Computed values

r2SCAN gives Ca2PtCu3Ge4 (P-4m2) an electric field gradient (EFG) V_zz at calcium nuclei of 0.38 ×10²¹ V/m², a η of the EFG at Ca of 0.94, a Ca NQCC (absolute value) of 0.373 MHz and a position of the highest-frequency peak in the calcium NQR spectrum of 0.072 MHz.

r2SCAN gives Ti4Fe3Pt (P4/mmm) an electric field gradient (EFG) V_zz at titanium nuclei of -0.04 ×10²¹ V/m² and a Ti NQCC (absolute value) of 0.245 MHz.

r2SCAN gives Sc4Mg3Ru (P4/mmm) an electric field gradient (EFG) V_zz at ruthenium nuclei of 3.63 ×10²¹ V/m², a η of the EFG at Ru of 0.00, a Ru NQCC (absolute value) of 40.3 MHz and a position of the highest-frequency peak in the ruthenium NQR spectrum of 12.1 MHz.

r2SCAN predicts that CaAg2Sb2 (Cmcm) has an electric field gradient (EFG) V_zz at calcium nuclei of 0.30 ×10²¹ V/m², a η of the EFG at Ca of 0.86, a Ca NQCC (absolute value) of 0.292 MHz and a position of the highest-frequency peak in the calcium NQR spectrum of 0.058 MHz.

r2SCAN predicts that YNi2Al5 (I4/mmm) has an electric field gradient (EFG) V_zz at yttrium nuclei of 1.48 ×10²¹ V/m², a η of the EFG at Y of 0.00, an electric field gradient (EFG) V_zz at nickel nuclei of -1.96 ×10²¹ V/m², a η of the EFG at Ni of 0.00, a Ni NQCC (absolute value) of 7.66 MHz and a position of the highest-frequency peak in the nickel NQR spectrum of 3.83 MHz.

r2SCAN gives Y2Cu3ZnGe4 (P-4m2) an electric field gradient (EFG) V_zz at yttrium nuclei of 3.91 ×10²¹ V/m², a η of the EFG at Y of 0.14, an electric field gradient (EFG) V_zz at zinc nuclei of -1.95 ×10²¹ V/m², a η of the EFG at Zn of 0.00, a Zn NQCC (absolute value) of 5.74 MHz and a position of the highest-frequency peak in the zinc NQR spectrum of 1.72 MHz.

r2SCAN gives Y2Ir3ZnGe4 (P-4m2) an electric field gradient (EFG) V_zz at yttrium nuclei of 3.99 ×10²¹ V/m², a η of the EFG at Y of 0.40, an electric field gradient (EFG) V_zz at zinc nuclei of 1.31 ×10²¹ V/m², a η of the EFG at Zn of 0.00, a Zn NQCC (absolute value) of 3.87 MHz and a position of the highest-frequency peak in the zinc NQR spectrum of 1.16 MHz.

r2SCAN+rVV10 predicts that MnNb3Te6 (P6322) has an electric field gradient (EFG) V_zz at manganese nuclei of -2.17 ×10²¹ V/m², a η of the EFG at Mn of 0.03, a Mn NQCC (absolute value) of 17.3 MHz, a position of the highest-frequency peak in the manganese NQR spectrum of 5.20 MHz, an electric field gradient (EFG) V_zz at tellurium nuclei of -8.73 ×10²¹ V/m² and a η of the EFG at Te of 0.85.

r2SCAN gives Zr2NiSi2 (C2/m) an electric field gradient (EFG) V_zz at nickel nuclei of 2.18 ×10²¹ V/m², a η of the EFG at Ni of 0.44, a Ni NQCC (absolute value) of 8.54 MHz and a position of the highest-frequency peak in the nickel NQR spectrum of 4.41 MHz.

r2SCAN gives YHf2Zn6 (P6/mmm) an electric field gradient (EFG) V_zz at yttrium nuclei of -1.83 ×10²¹ V/m², a η of the EFG at Y of 0.00, an electric field gradient (EFG) V_zz at hafnium nuclei of -27.4 ×10²¹ V/m², a η of the EFG at Hf of 0.00, a Hf NQCC (absolute value) of 2236 MHz and a position of the highest-frequency peak in the hafnium NQR spectrum of 479 MHz.

r2SCAN predicts that BaCaSi2 (Amm2) has an electric field gradient (EFG) V_zz at barium nuclei of 3.36 ×10²¹ V/m², a η of the EFG at Ba of 0.45, a Ba NQCC (absolute value) of 19.2 MHz, a position of the highest-frequency peak in the barium NQR spectrum of 9.91 MHz, an electric field gradient (EFG) V_zz at calcium nuclei of 2.02 ×10²¹ V/m² and a η of the EFG at Ca of 0.46.

r2SCAN+rVV10 gives RbH2SI (Pmma) an electric field gradient (EFG) V_zz at iodine nuclei of -3.19 ×10²¹ V/m², a η of the EFG at I of 0.85, an I NQCC (absolute value) of 53.1 MHz and a position of the highest-frequency peak in the iodine NQR spectrum of 14.4 MHz.

r2SCAN+rVV10 gives Au4ICl3 (Cmm2) an electric field gradient (EFG) V_zz at iodine nuclei of -63.4 ×10²¹ V/m², a η of the EFG at I of 0.73, an I NQCC (absolute value) of 1056 MHz and a position of the highest-frequency peak in the iodine NQR spectrum of 292 MHz.

r2SCAN predicts that KCuCrSe2S (P21/m) has an electric field gradient (EFG) V_zz at sulfur nuclei of -4.53 ×10²¹ V/m², a η of the EFG at S of 0.27, a S NQCC (absolute value) of 7.60 MHz and a position of the highest-frequency peak in the sulfur NQR spectrum of 3.84 MHz.

r2SCAN+U gives FeNbMoO6 (P42nm) an electric field gradient (EFG) V_zz at molybdenum nuclei of -0.82 ×10²¹ V/m², a η of the EFG at Mo of 0.53, a Mo NQCC (absolute value) of 0.434 MHz and a position of the highest-frequency peak in the molybdenum NQR spectrum of 0.124 MHz.

r2SCAN+U+rVV10 predicts that KHgMnCl5 (C2/c) has an electric field gradient (EFG) V_zz at potassium nuclei of 1.56 ×10²¹ V/m², a η of the EFG at K of 0.54, a K NQCC (absolute value) of 2.28 MHz, a position of the highest-frequency peak in the potassium NQR spectrum of 1.19 MHz, an electric field gradient (EFG) V_zz at manganese nuclei of 1.53 ×10²¹ V/m² and a η of the EFG at Mn of 0.68.

r2SCAN predicts that KYb2F7 (Cmmm) has an electric field gradient (EFG) V_zz at potassium nuclei of -1.79 ×10²¹ V/m², a η of the EFG at K of 0.50, a K NQCC (absolute value) of 2.61 MHz and a position of the highest-frequency peak in the potassium NQR spectrum of 1.36 MHz.

r2SCAN+U gives Mg2NiO4 (Imma) an electric field gradient (EFG) V_zz at nickel nuclei of -8.11 ×10²¹ V/m², a η of the EFG at Ni of 0.15, a Ni NQCC (absolute value) of 31.8 MHz and a position of the highest-frequency peak in the nickel NQR spectrum of 15.9 MHz.

r2SCAN gives Sc2ZrMoO8 (Cmmm) an electric field gradient (EFG) V_zz at scandium nuclei of -2.71 ×10²¹ V/m², a η of the EFG at Sc of 0.88, a Sc NQCC (absolute value) of 14.4 MHz, a position of the highest-frequency peak in the scandium NQR spectrum of 2.83 MHz, an electric field gradient (EFG) V_zz at zirconium nuclei of -15.8 ×10²¹ V/m² and a η of the EFG at Zr of 0.85.

r2SCAN predicts that zircon-type scandium orthophosphate (I41/amd) has an electric field gradient (EFG) V_zz at oxygen nuclei of 8.83 ×10²¹ V/m², a η of the EFG at O of 0.31, an O NQCC (absolute value) of 5.46 MHz and a position of the highest-frequency peak in the oxygen NQR spectrum of 1.61 MHz.

r2SCAN predicts that Mo3Rh3Pd2 (Immm) has an electric field gradient (EFG) V_zz at palladium nuclei of -1.80 ×10²¹ V/m², a η of the EFG at Pd of 0.96, a Pd NQCC (absolute value) of 28.8 MHz and a position of the highest-frequency peak in the palladium NQR spectrum of 7.65 MHz.

r2SCAN gives Zr4FeRh (P4/mcc) an electric field gradient (EFG) V_zz at zirconium nuclei of 8.60 ×10²¹ V/m², a η of the EFG at Zr of 0.83, a Zr NQCC (absolute value) of 36.6 MHz, a position of the highest-frequency peak in the zirconium NQR spectrum of 9.96 MHz, an electric field gradient (EFG) V_zz at iron nuclei of -3.64 ×10²¹ V/m² and a η of the EFG at Fe of 0.00.

r2SCAN predicts that Y5Ni (C2/m) has an electric field gradient (EFG) V_zz at nickel nuclei of 3.65 ×10²¹ V/m², a η of the EFG at Ni of 0.40, a Ni NQCC (absolute value) of 14.3 MHz and a position of the highest-frequency peak in the nickel NQR spectrum of 7.33 MHz.

r2SCAN+rVV10 gives Cs2Ni2PdS4 (Fmmm) an electric field gradient (EFG) V_zz at cesium nuclei of -6.68 ×10²¹ V/m², a η of the EFG at Cs of 0.29, a Cs NQCC (absolute value) of 0.554 MHz, a position of the highest-frequency peak in the cesium NQR spectrum of 0.118 MHz, an electric field gradient (EFG) V_zz at nickel nuclei of -12.0 ×10²¹ V/m² and a η of the EFG at Ni of 0.43.

r2SCAN+rVV10 predicts that Ba3Sr3As2P4 (P-62m) has an electric field gradient (EFG) V_zz at phosphorus nuclei of 12.9 ×10²¹ V/m² and a η of the EFG at P of 0.00.

r2SCAN gives Nb2WZn (P4/mmm) an electric field gradient (EFG) V_zz at zinc nuclei of -0.72 ×10²¹ V/m², a η of the EFG at Zn of 0.00, a Zn NQCC (absolute value) of 2.12 MHz and a position of the highest-frequency peak in the zinc NQR spectrum of 0.635 MHz.

r2SCAN+U predicts that CaNp4O12 (C2/m) has an electric field gradient (EFG) V_zz at calcium nuclei of 2.77 ×10²¹ V/m², a η of the EFG at Ca of 0.50, a Ca NQCC (absolute value) of 2.73 MHz and a position of the highest-frequency peak in the calcium NQR spectrum of 0.569 MHz.

r2SCAN+rVV10 gives Rb2GeTeSeS (C2/m) an electric field gradient (EFG) V_zz at selenium nuclei of 38.3 ×10²¹ V/m², a η of the EFG at Se of 0.12, an electric field gradient (EFG) V_zz at sulfur nuclei of -15.0 ×10²¹ V/m², a η of the EFG at S of 0.43, a S NQCC (absolute value) of 25.1 MHz and a position of the highest-frequency peak in the sulfur NQR spectrum of 12.9 MHz.

r2SCAN gives Sc2PdCuIn4 (Amm2) an electric field gradient (EFG) V_zz at palladium nuclei of 4.26 ×10²¹ V/m², a η of the EFG at Pd of 0.37, a Pd NQCC (absolute value) of 68.0 MHz, a position of the highest-frequency peak in the palladium NQR spectrum of 19.9 MHz, an electric field gradient (EFG) V_zz at copper nuclei of 2.08 ×10²¹ V/m² and a η of the EFG at Cu of 0.22.

r2SCAN+rVV10 gives CrTi3Se8 (R-3m) an electric field gradient (EFG) V_zz at chromium nuclei of -2.86 ×10²¹ V/m², a η of the EFG at Cr of 0.03, a Cr NQCC (absolute value) of 10.4 MHz, a position of the highest-frequency peak in the chromium NQR spectrum of 5.19 MHz, an electric field gradient (EFG) V_zz at titanium nuclei of -2.34 ×10²¹ V/m² and a η of the EFG at Ti of 0.05.

r2SCAN+rVV10 gives KLiI2Br6 (P1) an electric field gradient (EFG) V_zz at potassium nuclei of 0.99 ×10²¹ V/m², a η of the EFG at K of 0.72, a K NQCC (absolute value) of 1.44 MHz, a position of the highest-frequency peak in the potassium NQR spectrum of 0.780 MHz, an electric field gradient (EFG) V_zz at lithium nuclei of -0.09 ×10²¹ V/m² and a η of the EFG at Li of 0.41.

r2SCAN gives Sr3Pd6As4P2 (Immm) an electric field gradient (EFG) V_zz at arsenic nuclei of 15.9 ×10²¹ V/m², a η of the EFG at As of 0.07, an As NQCC (absolute value) of 120 MHz, a position of the highest-frequency peak in the arsenic NQR spectrum of 59.8 MHz, an electric field gradient (EFG) V_zz at phosphorus nuclei of 3.58 ×10²¹ V/m² and a η of the EFG at P of 0.45.